Within PET-OMat-S (machine-learned potential), FeMnZn4 (#71) is found to have a unit cell volume (Z = 2) of 165.6 Å³.
GeHfO4 (#65) was studied in WC, where its unit cell volume (Z = 2) equals 133.5 Å³.
rock-salt IK was studied in r2SCAN, where its unit cell volume (Z = 4) equals 357.1 Å³.
CdHg4Se2Te3 (#44) was studied in PET-OMat-S (machine-learned potential), where its unit cell volume equals 685.1 Å³ and its number of formula units Z equals 2.
Mg17Sb4Te11 (#44) was studied in r²SCAN+rVV10, where its unit cell volume (Z = 2) equals 2067 Å³.
cubic CaF2 was studied in r²SCAN+D3(BJ), where its unit cell volume (Z = 4) equals 158.4 Å³ and its volume per atom equals 13.20 Å³.
Within r2SCAN, SrAg2GeS4 (I222) is found to have a unit cell volume (16 atoms) of 361.9 Å³.
Within PBEsol, 2H delafossite CuGaO2 is found to have a unit cell volume (Z = 2) of 87.53 Å³.
BiCo5Ti (#186) was studied in r2SCAN, where its unit cell volume equals 385.3 Å³, its number of atoms in the cell equals 28 and its volume per atom equals 13.76 Å³.
O4SeSi (#14) was studied in r²SCAN+rVV10, where its unit cell volume equals 337.0 Å³ and its number of formula units Z equals 4.
Within r2SCAN, O8SnZr3 (#8) is found to have a unit cell volume (Z = 2) of 352.1 Å³.
Pr3BiO6 (R-3) was studied in HSE06, where its unit cell volume (hexagonal axes, 60 atoms) equals 1055 Å³ and its volume per atom equals 17.58 Å³.